Calculated properties

At the r2SCAN meta-GGA level, a neutral vacancy on the Ge sublattice (site 3 of 5) in AlGe₇Zr₄ in C2, no. 5 (48-atom simulation cell) shows a density of states within about 0.4 eV of the Fermi level of 0.264 states/eV per atom. At the r2SCAN+D3(BJ) level, GeTiZr in P4/nmm, no. 129 shows a density of states within about 0.4 eV of the Fermi level of 0.760 states/eV per atom. According to DFT (PBEsol), a neutral N interstitial in TiV3C2P2 in P3m1 (32-atom cell) has a density of states within about 0.4 eV of the Fermi level of 0.436 states/eV per atom. According to r2SCAN meta-GGA, B₈HfNb₄Ta in C2/m, no. 12 (+2.25% (001) biaxial strain, out-of-plane dimension fixed) has a density of states within about 0.4 eV of the Fermi level of 0.253 states/eV per atom, an energy relative to the unstrained cell of 22.49 meV/atom and a mean in-plane stress, positive in tension of 14.47 GPa. According to DFT (PBEsol), Ge₃W₅ in I4/mcm, no. 140 (-3% (001) biaxial strain) has a density of states within about 0.4 eV of the Fermi level of 0.641 states/eV per atom, an energy relative to the unstrained cell of 40.64 meV/atom and a mean in-plane stress, positive in tension of -14.70 GPa. According to OFR2, SbSiTe₃ in Cm, no. 8 has a density of states within about 0.4 eV of the Fermi level of 0.424 states/eV per atom. According to MS1, ordered Zr₂Se₀.₅S₀.₅ in C2/m, no. 12 has a density of states within about 0.4 eV of the Fermi level of 0.548 states/eV per atom. At the r2SCAN meta-GGA level, Co2RhNi3Mg6 in Immm (-2% biaxial strain in the (001) plane) shows a density of states within about 0.4 eV of the Fermi level of 0.609 states/eV per atom, an energy relative to the unstrained cell of 8.279 meV/atom and a mean in-plane stress, positive in tension of -5.124 GPa. According to r2SCAN meta-GGA, a neutral Hf vacancy (site 2 of 2) in Hf4ZnInC2 in P-6m2 (32-atom cell) has a density of states within about 0.4 eV of the Fermi level of 0.421 states/eV per atom. At the DFT (PBEsol) level, Cd at the Mg position (next to 1 Mg, 9 Ni, 3 Rh and 3 Y) in Mg₃Ni₇RhY in Cm, no. 8 (1 out of 9) shows a density of states within about 0.4 eV of the Fermi level of 0.939 states/eV per atom. At the HSE06 hybrid DFT level, a neutral vacancy on the O sublattice (site 1 of 2) in Nb₅O₈Sr in P4/m, no. 83 (28-atom simulation cell) shows a density of states within about 0.4 eV of the Fermi level of 0.155 states/eV per atom. At the OFR2 level, Al₂Ir₆Zn₃Zr in Immm, no. 71 (-1.5% (100) biaxial strain) shows a density of states within about 0.4 eV of the Fermi level of 0.235 states/eV per atom. According to DFT (PBEsol), Cr3Mo3Si2 in R-3 (+2% uniaxial strain along [1-100], other dimensions held) has a density of states within about 0.4 eV of the Fermi level of 0.638 states/eV per atom, an energy relative to the unstrained cell of 6.785 meV/atom and a uniaxial stress, positive in tension of 8.350 GPa. According to mBEEF, AlCu₂Rh₂Ti₃ in Pmm2, no. 25 has a density of states within about 0.4 eV of the Fermi level of 0.844 states/eV per atom. According to HISS, Ni₄Pb₄Y₃ in Immm, no. 71 has a density of states within about 0.4 eV of the Fermi level of 0.422 states/eV per atom. According to DFT (PBEsol), Ag₂BiCu₂Sb in P-4m2, no. 115 has a density of states within about 0.4 eV of the Fermi level of 0.357 states/eV per atom, a highest zone-centre vibration of the computed cell of 188.2 cm⁻¹ and an energy of mixing from AgCuSb and AgCuBi in the F-43m structure of 0.177 meV/atom.